compound	space group	theory	Tc obtained by solving the anisotropic Eliashberg equations [K]
Tl3HgRh	C2/m	anisotropic Eliashberg theory in PBEsol	1.2